Simulation summary

r2SCAN+rVV10 predicts that F2 Hg1 K2 [I4/mmm, tetragonal] has a total spin moment of 0.00 μB/formula unit. r2SCAN+rVV10 predicts that H6 K2 Pd1 [Fm-3m, cubic] has a total spin moment of 0.00 μB/formula unit. r2SCAN+rVV10 predicts that Au1 Ca1 Sb1 [F-43m, cubic] has a total spin moment of 0.00 μB/formula unit. r²SCAN predicts that S3 Sm2 [Pnma, orthorhombic] (remark: other calculations of this phase find no net moment) has a total spin moment of 10.00 μB/formula unit.